{"formula": "Pb2HgS3", "sg": "I4/mmm", "xc": "MACE-MPA-0 (machine-learned potential)", "single-crystal elastic constant C44 [GPa]": 7.74, "Hill-averaged Poisson ratio": 0.222, "polycrystalline longitudinal sound velocity [km s⁻¹]": 2.400, "transverse elastic wave velocity in the polycrystal [km s⁻¹]": 1.434, "Debye temperature from elastic constants [K]": 159.2}
{"formula": "CsNa2P", "sg": "R3m", "xc": "SevenNet-0 (machine-learned potential)", "single-crystal elastic constant C44 [GPa]": 5.48, "Hill-averaged Poisson ratio": 0.221, "polycrystalline longitudinal sound velocity [km s⁻¹]": 3.283, "transverse elastic wave velocity in the polycrystal [km s⁻¹]": 1.966, "Debye temperature from elastic constants [K]": 195.7}
{"formula": "MgScIrNi", "sg": "F-43m", "xc": "HISS", "single-crystal elastic constant C44 [GPa]": 80.73, "Hill-averaged Poisson ratio": 0.344, "polycrystalline longitudinal sound velocity [km s⁻¹]": 4.832, "transverse elastic wave velocity in the polycrystal [km s⁻¹]": 2.353, "Debye temperature from elastic constants [K]": 318.6}
{"formula": "PdIn2", "sg": "Fm-3m", "xc": "PBEsol", "single-crystal elastic constant C44 [GPa]": 28.84, "Hill-averaged Poisson ratio": 0.363, "polycrystalline longitudinal sound velocity [km s⁻¹]": 3.833, "transverse elastic wave velocity in the polycrystal [km s⁻¹]": 1.776, "Debye temperature from elastic constants [K]": 214.5}
{"formula": "LaNiPt3Ga6", "sg": "P-6m2", "xc": "SevenNet-0 (machine-learned potential)", "single-crystal elastic constant C44 [GPa]": 25.05, "highest zone-center phonon frequency of the computed cell [cm⁻¹]": 182.9, "excess enthalpy over a mechanical mixture of P-6m2 LaPt4Ga6 and P-6m2 LaNi4Ga6 [meV/atom]": -11.93, "Hill-averaged Poisson ratio": 0.414, "polycrystalline longitudinal sound velocity [km s⁻¹]": 3.706, "transverse elastic wave velocity in the polycrystal [km s⁻¹]": 1.418}
{"formula": "ordered In0.8Ga0.2N", "sg": "I-4", "xc": "PBEsol", "single-crystal elastic constant C44 [GPa]": 90.07, "Hill-averaged Poisson ratio": 0.316, "empirical Vickers hardness estimate [GPa]": 9.118, "polycrystalline longitudinal sound velocity [km s⁻¹]": 5.739, "transverse elastic wave velocity in the polycrystal [km s⁻¹]": 2.974, "Debye temperature from elastic constants [K]": 405.8}
{"formula": "CdNiC2O6", "sg": "R-3", "xc": "PBEsol", "single-crystal elastic constant C44 [GPa]": 44.23, "largest local magnetic moment (spin contribution) [μB]": 1.595, "Hill-averaged Poisson ratio": 0.320, "polycrystalline longitudinal sound velocity [km s⁻¹]": 6.253, "transverse elastic wave velocity in the polycrystal [km s⁻¹]": 3.218, "Debye temperature from elastic constants [K]": 497.8}
{"formula": "HfCoNiSi3", "sg": "R3m", "xc": "PET-OMat-S (machine-learned potential)", "single-crystal elastic constant C44 [GPa]": 45.48, "Hill-averaged Poisson ratio": 0.337, "polycrystalline longitudinal sound velocity [km s⁻¹]": 5.547, "transverse elastic wave velocity in the polycrystal [km s⁻¹]": 2.753, "Debye temperature from elastic constants [K]": 376.3}
{"formula": "BaCd4GeSi2", "sg": "P4/mmm", "xc": "SevenNet-0 (machine-learned potential)", "single-crystal elastic constant C44 [GPa]": 15.58, "Hill-averaged Poisson ratio": 0.379, "polycrystalline longitudinal sound velocity [km s⁻¹]": 3.343, "transverse elastic wave velocity in the polycrystal [km s⁻¹]": 1.477, "Debye temperature from elastic constants [K]": 171.8}
{"formula": "La3RhPd2Ga3", "sg": "P-62m", "xc": "PET-OMAD-S (machine-learned potential)", "single-crystal elastic constant C44 [GPa]": 26.72, "Hill-averaged Poisson ratio": 0.360, "polycrystalline longitudinal sound velocity [km s⁻¹]": 3.724, "transverse elastic wave velocity in the polycrystal [km s⁻¹]": 1.743, "Debye temperature from elastic constants [K]": 212.8}